- tetragonal La₂Pt₄InGa₃ (#115): r2SCAN ωp 4.38 eV, root-mean-square Fermi velocity 4.47 ×10⁵ m/s, bulk resistivity × electron mean free path 12.8 ×10⁻¹⁶ Ω m², lowest free-carrier plasma energy 2.79 eV, largest principal plasma frequency 4.98 eV, ρ0λ along the best axis 10.1 ×10⁻¹⁶ Ω m²
- Sc3CrO6 (R-3): r2SCAN+U Sc RMS displacement per axis at 0 K 0.039 Å, Cr RMS displacement per axis at 0 K 0.035 Å, O RMS displacement per axis at 0 K 0.052 Å
- orthorhombic SrPbSiO₄ (#19): r2SCAN stiffness coefficient c11 126 GPa, stiffness coefficient c12 35.7 GPa, stiffness coefficient c13 53.6 GPa, stiffness coefficient c22 120 GPa, stiffness coefficient c23 40.0 GPa, stiffness coefficient c33 150 GPa
- SrLu2S2H4 (I4/mmm): CHGNet 0.3.0 (machine-learned potential) lowest zone-center optical phonon frequency (negative if imaginary) -191.8 1/cm
- orthorhombic CsKAgSeBr (#36): a fit to the RPA's screening (on r2SCAN's bands) range-separation parameter 1.14 Å⁻¹
- monoclinic Mn₂VS₆ (#12): r2SCAN+rVV10 Mn 3d contribution to N(EF) in states per eV per Mn atom 0.21, V 3d contribution to N(EF) in states per eV per V atom 1.81, S 3p contribution to N(EF) in states per eV per S atom 0.26
- orthorhombic NbV₃Mo₂Si₂ (#25), +0.5% axial strain in the [010] direction: PBEsol average volume per atom 13.8 Å³/atom
- NaYO2 (C2/c), electrons: r2SCAN + SOC Seebeck coefficient (1e+18 cm⁻³ doping, 300 K) -575 uV/K, Seebeck coefficient (1e+19 cm⁻³ doping, 300 K) -378 uV/K, Seebeck coefficient (1e+20 cm⁻³ doping, 300 K) -192 uV/K, Seebeck coefficient (1e+21 cm⁻³ doping, 300 K) -63 uV/K
- rhombohedral Co₂Ni₅Ga₄Sb₄ (#160): r2SCAN+rVV10 average volume per atom 14.9 Å³/atom
- cubic KZnF₃(100) grown on tetragonal K₂MgH₄(001): r2SCAN+rVV10 work of separation W_sep 1.59 J m-2, shortest nearest-neighbor distance across the interface 1.74 Å, interface dipole (ID) 2.52 eV
- monoclinic Nb₂Mo₃O₁₄ (#8): r2SCAN+rVV10 net spin moment 0.00 μB/atom
- tetragonal MnGa (#139): r2SCAN bulk modulus 77 GPa